GeSSe (P21/m, no. 11)
functional: optB88-vdW
unit cell volume (6 atoms): 132.9 Å³

Rb2TiHF7 (P21/m, no. 11)
functional: DFT (r2SCAN)
unit-cell volume: 354.9 Å³
number of atoms in the cell: 22

HgBi (R-3m, no. 166)
functional: r2SCAN+rVV10
cell volume (hexagonal axes, Z = 3): 162.5 Å³

ordered Sr2Si0.5Ge0.5O4 (F222, no. 22)
functional: r2SCAN+SOC
conventional cell volume: 872.1 Å³
number of atoms in the cell: 56

Ni4Au (C2/m, no. 12)
functional: DFT (r2SCAN)
cell volume (Z = 2): 122.7 Å³
volume per atom: 12.27 Å³

antiperovskite La3InN (Pm-3m)
functional: r2SCAN+rVV10
conventional cell volume: 134.0 Å³
number of atoms in the cell: 5

Ag2ZnSnS4 (AZTS) (I-42m, no. 121)
functional: DFT (PBEsol)
cell volume: 354.7 Å³
number of formula units Z: 2

Cs2HgSiF6 (Fm-3m, no. 225)
functional: DFT (r2SCAN)
unit cell volume (Z = 4): 816.0 Å³

HfTaO4 (P21/c)
functional: SevenNet-0 (machine-learned potential)
unit cell volume (12 atoms): 149.3 Å³
volume per atom: 12.44 Å³

LaAu4Sn (F-43m, no. 216)
functional: DFT (r2SCAN)
volume of the conventional unit cell (24 atoms): 518.3 Å³

Cu2Mg2O3 (Pmm2, no. 25)
functional: DFT (r2SCAN)
unit cell volume (Z = 11): 779.2 Å³

Cs4Au2Cl (Fdd2, no. 43)
functional: DFT (r2SCAN)
conventional cell volume: 2994 Å³
number of formula units Z: 8
volume per atom: 53.47 Å³